1. spinel HgCr₂S₄: DFT (r2SCAN) average volume per atom 19.5 Å^3/atom
2. Nb₄Au (Fmmm, No. 69): MS-PBEl density of electronic states g(E) within roughly 0.2 eV on either side of the Fermi level 0.880 states/eV per atom
3. La₂O₃, diffusion of O-site S via O vacancies, hexagonal, charge state 0: RPA+ on HSE06's orbitals (remark: At the highest saddle the closed shell isn't the lowest electronic state; In r2SCAN a state with 2 unpaired electrons is lower at the lowest form or the saddle, and no path was calculated in it; this method missed its lab check) ΔEm for migration in the (0 0 1) plane 3.33 eV
4. amorphous W₀.₂₅O₀.₇₅, F atom occupying an O site (F_{O}), mean over sites: hybrid DFT (HSE06) (remark: this method failed its lab check; a learned potential made the glass; the carrier often lies away from the defect) acceptor level (0/-1) above Ev 3.37 eV, acceptor level (0/-1) below Ec 0.39 eV, transition level (+1/-1) above Ev 3.41 eV, transition level (+1/-1) below Ec 0.35 eV